Computed values

- LaAcCs₂TeS₃ in Pm: DFT (r2SCAN) ⟨d⟩ from the Te site to its 3 NNs 3.267 Å